First-principles data

Ca2Ni7 (R-3m) | r2SCAN | second-order elastic constant C11 193 GPa | second-order elastic constant C12 85.9 GPa | second-order elastic constant C13 78.6 GPa | second-order elastic constant C33 233 GPa | second-order elastic constant C44 59.3 GPa | second-order elastic constant C14 7.2 GPa
Mg₄Te₃S (Pmn2₁), Mgᵢ | r²SCAN+rVV10 with HSE06 band edges (remark: further charges may be stable) | spectral width of the emission at T = 300 K (h⁺ capture, initial q = +1) 0.44 eV
YMnCuSi2 (I-4m2) | r2SCAN | local magnetic moment on Y 0.05 μ_B | local magnetic moment on Mn 3.28 μ_B | local magnetic moment on Cu 0.04 μ_B | local magnetic moment on Si -0.05 μ_B
Sc₂Fe₃Ga (R-3m) | r2SCAN | normalized volume derivative of the magnetic moment, (V/M)(dM/dV) 0.98 | bulk modulus B 108 GPa
TiTa₄W₃ (P4/mmm) | r2SCAN | volume per atom 17 Å³/atom
Ca2La2Re2O9 (P321) | HSE06 | theoretical energy band gap 2.5 eV
melt-quenched amorphous Ge₀.₄₇Te₀.₂₅Se₀.₂₈ | r²SCAN+rVV10 (remark: a learned potential made the glass) | material density 5.159 g/cm³ | Young's modulus of elasticity 28.976 GPa | mean coordination number (MCN) 2.943 | average bond length 2.604 Å | formation energy relative to the pure elements -0.047 eV atom⁻¹
RuAsTe(001) (P2₁/c), d_slab = 11.7 Å | optB88-vdW (remark: doubtful: it includes the strain energy of another functional's geometry) | surface energy 1.2 J/m²